formula & symmetry & theory & result \\
\hline
SrCuAl2Si & I4mm, #107 & r²SCAN & average Sr Bader charge 1.33 e; average Cu Bader charge -1.76 e; average Al Bader charge 1.24 e; average Si Bader charge -2.05 e \\
Na2ZnBr4 & Pnma, #62 & r²SCAN+rVV10 & average Na Bader charge 0.87 e; average Zn Bader charge 1.03 e; average Br Bader charge -0.69 e \\
HgPaCl4 & Imma, #74 & r²SCAN+rVV10 & average Hg Bader charge 0.03 e; average Pa Bader charge 2.49 e; average Cl Bader charge -0.63 e \\
NiV2Te4 & C2/m & r²SCAN & average Ni Bader charge 0.36 e; average V Bader charge 1.12 e; average Te Bader charge -0.65 e \\